Q: What does r2SCAN+rVV10 give for MnZn4Po5 [I-4, No. 82]?
A: The total magnetic moment per atom is 0.0 Bohr magnetons per atom.

Q: What does GGA-PBEsol give for fluorite-type CoSi2?
A: The total magnetic moment per atom is 0.0 Bohr magnetons per atom.

Q: What does GGA-PBEsol give for Y2Co4Si3P [P4mm] (-2% uniaxial strain along [110])?
A: The total magnetic moment per atom is 0.0 Bohr magnetons per atom.

Task: estimate the PBEsol+U result for Gd2B [R-3m].
Answer: total magnetic moment per atom 5.3 Bohr magnetons per atom

Task: estimate the r2SCAN+U result for Mn2InTaO6 [R3, No. 146].
Answer: total magnetic moment per atom 0.0 Bohr magnetons per atom

Task: estimate the r²SCAN result for Y2AlSi [Amm2, No. 38].
Answer: total magnetic moment per atom 0.0 Bohr magnetons per atom

Q: What does r²SCAN give for LiFeAs [P4/nmm]?
A: The total magnetic moment per atom is 0.0 Bohr magnetons per atom.

Q: What does r²SCAN give for Sc2Fe3Si5 [P4/mnc, No. 128]?
A: The total magnetic moment per atom is 0.0 Bohr magnetons per atom.

Task: estimate the r²SCAN result for YZrAs2 [R-3m].
Answer: total magnetic moment per atom 0.0 Bohr magnetons per atom

Q: What does r2SCAN+U give for BeRh2O4 [Pnma]?
A: The total magnetic moment per atom is 0.0 Bohr magnetons per atom.

Task: estimate the r²SCAN result for Mn2P [P4/nmm, No. 129] (remark: not the ground state).
Answer: total magnetic moment per atom 1.7 Bohr magnetons per atom

Q: What does r²SCAN give for NiAuSn8 [C222, No. 21]?
A: The total magnetic moment per atom is 0.0 Bohr magnetons per atom.

Q: What does r2SCAN+rVV10 give for Tl2Np2TiS6 [C2/m, No. 12]?
A: The total magnetic moment per atom is 0.7 Bohr magnetons per atom.

Q: What does r²SCAN give for K2Cu2IrO6 [R-3m, No. 166]?
A: The total magnetic moment per atom is 0.0 Bohr magnetons per atom.

Q: What does r2SCAN+U give for Cu2MoO5 [I41/a]?
A: The total magnetic moment per atom is 0.0 Bohr magnetons per atom.

Task: estimate the r2SCAN+rVV10 result for CsCu2Cl3 [Cmcm, No. 63].
Answer: total magnetic moment per atom 0.0 Bohr magnetons per atom